Calculated properties

Calculations on GdMnO3 (Pnma) with r²SCAN yield a longitudinal acoustic velocity (vL) of 5.91 km s⁻¹, a transverse sound velocity vt of 3.12 km s⁻¹ and a Debye characteristic temperature of 457 K. Measurements on it find a Debye temperature of 474 K (orthorhombic, 300 K).

With BEEF-vdW, we obtain for chalcopyrite CdSnP2 (I-42d) a longitudinal acoustic velocity (vL) of 4.49 km s⁻¹, a transverse sound velocity vt of 2.47 km s⁻¹ and a Debye characteristic temperature of 272 K. Experimentally, it has a Debye temperature of 264 K (chalcopyrite).

Calculations on cubic cadmium fluoride with AM05 yield a longitudinal acoustic velocity (vL) of 4.72 km s⁻¹, a transverse sound velocity vt of 2.15 km s⁻¹ and a Debye characteristic temperature of 297 K. In the lab, it shows a longitudinal speed of sound of 4.829 km/s (fluorite, 295 K, Hill average of single-crystal constants, ultrasonic pulse), a transverse speed of sound of 2.26 km/s (fluorite, 295 K, Hill average of single-crystal constants, ultrasonic pulse) and a Debye temperature of 337 K (fluorite, from elastic constants).

Calculations on thiospinel manganese thiochromite with vdW-DF3-opt2 yield a longitudinal acoustic velocity (vL) of 5.77 km s⁻¹, a transverse sound velocity vt of 2.98 km s⁻¹ and a Debye characteristic temperature of 381 K.